Calculated properties

[r2SCAN meta-GGA] SmMn₄Al₈ (I4/mmm, No. 139) (remark: With all its spins parallel, the crystal lies 14 meV per spin above this order in r2SCAN, which is far less than in the model. So its spins don't follow the model, and none of these values can be relied on): magnon band width = 298 meV, maximum magnon velocity = 97 km/s